Simulation summary

r²SCAN gives Al2AsIn2P3 (space group R3m, no. 160) a unit-cell volume (hexagonal axes) of 567.9 Å³ and a number of atoms in the cell of 24.
r²SCAN+U gives ZnTiV(PO4)3 (space group R3c) a cell volume V (hexagonal axes) of 1302 Å³ and a number of atoms in the cell of 108.
r²SCANh gives Cu2MgSnS4 (space group I-42m) a unit cell volume (16 atoms) of 329.3 Å³.
MACE-MPA-0 (machine-learned potential) gives Sr2TiRuO6 (space group I4/m) a cell volume of 249.4 Å³ and a number of formula units Z of 2.
r²SCAN+rVV10 gives As6Ge3S (space group P2/m, no. 10) a cell volume (Z = 4) of 1012 Å³.
r²SCAN gives Au4InP10 (space group R3m) a conventional cell volume (hexagonal axes) of 872.1 Å³ and a number of formula units Z of 3.
GGA-PBE gives aluminum orthovanadate (space group I-4m2, no. 119) a unit-cell volume of 126.3 Å³, a number of formula units Z of 2 and a volume per atom of 10.52 Å³.
GGA-PBE gives the Li-Sc-Ni-Al compound Li2ScNiAl2 (space group Cmcm, no. 63) a volume of the conventional unit cell of 423.6 Å³ and a number of formula units Z of 4.